Simulation summary

Au [#225]
functional: Eliashberg theory (on r²SCAN's linear response, with PBEsol's spin-orbit correction)
Sommerfeld coefficient γ in r2SCAN, with any correction for spin-orbit coupling: 0.83 mJ/(mol K²)
superconducting temperature by anisotropic Eliashberg theory in r2SCAN, with any correction for spin-orbit coupling: 0.0 K
electron-phonon coupling λ: 0.23
superconducting temperature by isotropic Eliashberg theory: 0.0 K
product of λ and the phonons' mean square energy in r2SCAN, with any correction for spin-orbit coupling: 22 meV²
logarithmic mean energy of the phonons that couple in r2SCAN, with any correction for spin-orbit coupling: 8.4 meV
measured: Sommerfeld coefficient 0.73 mJ/(mol K²) (ac calorimetry), electron–phonon coupling constant 0.13 (femtosecond pump-probe reflectivity)

intermetallic MgMn<sub>4</sub>Pd<sub>5</sub> [#47]
functional: r2SCAN
energy above hull: 11 meV/atom
cohesive energy: 4.08 eV/atom
states at Fermi level: 0.19 per eV per atom
unenhanced Sommerfeld coefficient: 4.4 mJ/(mol K²)
density: 8.63 g/cm³